| compound | space group | case | theory | result |
|---|---|---|---|---|
| delafossite AgScO<sub>2</sub> | #166 | temperature: 300 | Boltzmann equation in r2SCAN | isotropic average of the lattice thermal conductivity at 300 K at the r2SCAN level 23.9 W/(m·K); smallest eigenvalue of the κ<sub>L</sub> tensor at 300 K (r2SCAN-BTE) 21.43 W/(m·K); r2SCAN Boltzmann-transport lattice thermal conductivity anisotropy (highest/lowest direction) at 300 K 1.35; mean fractional phonon linewidth at T = 300 K from r²SCAN Boltzmann transport calculations 3.62 %; r2SCAN BTE coherent share of κ<sub>lat</sub> at 300 K 0.75 % |
| tetragonal RbWSbO<sub>6</sub> | #91 | temperature: 300 | Boltzmann equation in r2SCAN | isotropic average of the lattice thermal conductivity at 300 K at the r2SCAN level 1.78 W/(m·K); smallest eigenvalue of the κ<sub>L</sub> tensor at 300 K (r2SCAN-BTE) 1.58 W/(m·K); r2SCAN Boltzmann-transport lattice thermal conductivity anisotropy (highest/lowest direction) at 300 K 1.38; mean relative phonon linewidth at 300 K (r2SCAN) 5.0 %; r2SCAN BTE coherent share of κ<sub>lat</sub> at 300 K 36.00 % |